{"formula": "Cu4PtO5", "sg": "Cccm", "xc": "r²SCAN+U+rVV10", "unit cell volume (Z = 4) [Å³]": 442.4}
{"formula": "BiTiO3", "sg": "P4mm", "xc": "r²SCAN+U+rVV10", "conventional cell volume (Z = 1) [Å³]": 67.65}
{"formula": "ZnPd4Mg2Y", "sg": "R-3m, rhombohedral", "xc": "r²SCAN", "unit cell volume (hexagonal axes) [Å³]": 405.1, "number of formula units Z": 3, "volume per atom [Å³]": 16.88}
{"formula": "WZ indium monophosphide", "xc": "GFN1-xTB (tight binding)", "conventional cell volume [Å³]": 106.8, "number of atoms in the cell": 4}
{"formula": "VMg4O5", "sg": "C2/m, monoclinic", "xc": "r²SCAN+U", "unit cell volume (20 atoms) [Å³]": 189.2}
{"formula": "Hg4P", "sg": "R-3m", "xc": "GGA-PBEsol", "cell volume (hexagonal axes) [Å³]": 323.0, "number of atoms in the cell": 15}
{"formula": "Ti2NbZn", "sg": "Cmmm", "xc": "r²SCAN", "volume of the unit cell (8 atoms) [Å³]": 131.4, "volume per atom [Å³]": 16.42}
{"formula": "Ta3La2O8S2", "sg": "Pnnm, orthorhombic", "xc": "r²SCAN", "cell volume V (Z = 4) [Å³]": 896.4}
{"formula": "Au3V2N", "sg": "P-3m1, trigonal", "xc": "GGA-PBEsol", "conventional cell volume (Z = 1) [Å³]": 81.90}
{"formula": "ordered MgS0.25Se0.5Te0.25", "sg": "C222, orthorhombic", "xc": "PET-OMat-S (machine-learned potential)", "volume of the conventional unit cell (48 atoms) [Å³]": 1325}
{"formula": "Pb3(BO3)2", "sg": "C2/m", "xc": "r²SCAN+rVV10", "volume of the conventional unit cell (Z = 2) [Å³]": 325.4}
{"formula": "Sn2GaKSe6", "sg": "P1, triclinic", "xc": "r²SCAN+rVV10", "unit cell volume (Z = 2) [Å³]": 594.4}
{"formula": "HfAg2Rb2Se4", "sg": "C222, orthorhombic", "xc": "r²SCAN", "unit cell volume [Å³]": 545.9, "number of atoms in the cell": 18}
{"formula": "plumbous iodide", "sg": "Pnma, orthorhombic", "xc": "LDA", "unit cell volume (Z = 4) [Å³]": 421.3, "volume per atom [Å³]": 35.10}
{"formula": "Cu3Ir", "sg": "I4/mmm", "xc": "PET-MAD-S 1.6 (machine-learned potential)", "unit-cell volume [Å³]": 98.23, "number of atoms in the cell": 8, "volume per atom [Å³]": 12.28}
{"formula": "Ba2HoNbO6", "sg": "Fm-3m", "xc": "r²SCAN0", "volume of the unit cell [Å³]": 591.6, "number of formula units Z": 4}
{"formula": "disodium disulfide", "sg": "Cmce, orthorhombic", "xc": "LDA", "volume of the unit cell (16 atoms) [Å³]": 325.2, "volume per atom [Å³]": 20.32}
{"formula": "VTiNb2O8", "sg": "Cm, monoclinic", "xc": "GGA-PBEsol", "cell volume (Z = 2) [Å³]": 300.2}
{"formula": "Cd8Ge", "sg": "I4/mmm", "xc": "r²SCAN+rVV10+SOC", "unit cell volume [Å³]": 377.2, "number of formula units Z": 2}
{"formula": "RhCu3Co4Hf8", "sg": "I4/mmm, tetragonal", "xc": "PET-OMat-S (machine-learned potential)", "unit cell volume [Å³]": 523.6, "number of atoms in the cell": 32, "volume per atom [Å³]": 16.36}
{"formula": "KEuN3H6", "sg": "P21/c, monoclinic", "xc": "r²SCAN", "cell volume (44 atoms) [Å³]": 531.5}
{"formula": "Tl3SbO3", "sg": "R3m, rhombohedral", "xc": "GGA-PBEsol", "volume of the unit cell (hexagonal axes) [Å³]": 431.0, "number of formula units Z": 3}
{"formula": "ZnIrNiMg", "sg": "F-43m, cubic", "xc": "r²SCAN", "volume of the unit cell [Å³]": 213.3, "number of atoms in the cell": 16}
{"formula": "NiSrTeO6", "sg": "P312, trigonal", "xc": "SevenNet-0+D3(BJ) (machine-learned potential)", "cell volume (9 atoms) [Å³]": 120.2, "volume per atom [Å³]": 13.36}